Calculated properties

Ta5S8 [C2/m] by r²SCAN+rVV10 -> Ta-5d N(E_F) per eV per Ta atom 0.35, S-3p N(E_F) per eV per S atom 0.073